DFT results

crystal  symmetry  case  method  remark  result
InGaP2  R-3m  -  PBEsol  -  volume per atom 22.8 A^3/atom
Cs2NaErF6 double perovskite  -  -  r2SCAN  -  Vzz at the Cs nucleus 0.00 ×10²¹ V/m²; Vzz at the Na nucleus 0.00 ×10²¹ V/m²; Vzz at the Er nucleus 0.00 ×10²¹ V/m²; Vzz at the F nucleus 1.18 ×10²¹ V/m²; (Vxx − Vyy)/Vzz at the F site 0.00
a-Si27.4Zr8.6O48N16  -  -  r²SCAN+rVV10  a learned potential made the glass; this method failed its lab check; its conductivities tend to be low  Allen-Feldman thermal conductivity at 100 K 0.389 W/(m K); Allen-Feldman thermal conductivity at 150 K 0.550 W/(m K); Allen-Feldman thermal conductivity at 200 K 0.665 W/(m K); Allen-Feldman thermal conductivity at 250 K 0.750 W/(m K); Allen-Feldman thermal conductivity at 400 K 0.906 W/(m K); Allen-Feldman thermal conductivity at 500 K 0.963 W/(m K)
rubidium silver bismuth chloride Rb2AgBiCl6  Fm-3m, cubic  -  PBEsol  -  formation energy from the elements -1.33 eV per atom
dhcp La  -  -  r2SCAN  -  bandwidth of hyperbolic dispersion 0.00 eV; mean interband ε″ (800–2500 nm) 57
La-Ni-Ga compound La5NiGa2  Pbam, orthorhombic  -  r2SCAN  -  Vzz at the Ni nucleus 10.4 ×10²¹ V/m²; (Vxx − Vyy)/Vzz at the Ni site 0.02; abs(CQ) for Ni 40.9 MHz; highest ν_NQR(Ni) 20.4 MHz; Vzz at the Ga nucleus 1.85 ×10²¹ V/m²; (Vxx − Vyy)/Vzz at the Ga site 0.63
barium hafnium oxide BaHf2O5  C2/m, monoclinic  interstitial barium (Ba_i)  r²SCAN with HSE06 band edges  further charges may be stable  N_unpaired (q = +2) 0.00; N_unpaired (q = +1) 1
CsDyS2  R-3m  electrons  HSE06  -  maximum S²σ/τ at room temperature 11 ×10¹⁰ W/(m K² s); maximum S²σ/τ at 600 K 30 ×10¹⁰ W/(m K² s); maximum S²σ/τ at 900 K 55 ×10¹⁰ W/(m K² s)
Ni-Cu compound Ni5Cu6  C2/m, monoclinic  (100) surface, film thickness 12.2 Å  MS-PBEl  doubtful: it includes the strain energy of another functional's geometry  surface formation energy 2.45 J/m^2
Ba6Bi2PN  P21/c, monoclinic  -  r²SCAN+rVV10  -  44 component of the elastic stiffness tensor in Voigt notation 18.1 GPa; 55 component of the elastic stiffness tensor in Voigt notation 16.3 GPa; 66 component of the elastic stiffness tensor in Voigt notation 17.4 GPa; 15 component of the elastic stiffness tensor in Voigt notation 1.3 GPa; 25 component of the elastic stiffness tensor in Voigt notation 1.2 GPa; 35 component of the elastic stiffness tensor in Voigt notation -3.1 GPa
strontium lanthanum silicide SrLaSi4  I-4m2, tetragonal  -  rMS-RPBEl  -  N(E) within ~0.2 eV of EF 0.307 states/eV per atom
K2Sc2UTe6  C2/m  -  r²SCAN+rVV10 shifted to the HSE06 gap  -  refractive index along c* at a wavelength of 589 nm 2.55; refractive index at 589 nm for light polarized at 35° to b 3.26; n (λ = 589 nm, E at 35° to a) 3.29
Fr4TiSe4  I-42m  -  r²SCAN+rVV10  -  DOS effective mass md* of the conduction band 2.7 m_e; Nc at room temperature 1.1e+20 per cm³; energy separation to the next conduction band 0.05 eV; hole mass 2.4 m_e; hole DOS mass mdh 4.9 m_e; effective density of states in the valence band at room temperature 2.7e+20 per cm³
CoTi2Te4  C2/m  -  r2SCAN  -  ωp 1.55 eV; rms Fermi velocity ⟨v_F²⟩^(1/2) 1.97 ×10⁵ m/s; ρ0 × λ 45.7 ×10⁻¹⁶ Ω m²; minimum plasma frequency 1.22 eV; ħω_p (max) 1.70 eV; product of resistivity and electron mean free path along the most favourable axis 37.6 ×10⁻¹⁶ Ω m²
Fe-Co compound Fe3Co4  R-3m, rhombohedral  -  r2SCAN  -  Fermi-level DOS projected onto Fe 3d orbitals (per eV per Fe atom) 0.36; Fermi-level DOS projected onto Co 3d orbitals (per eV per Co atom) 0.70
HfSn deposited on Si(001)  -  -  r2SCAN  -  interfacial energy per unit area (γ_int) 0.50 J/m^2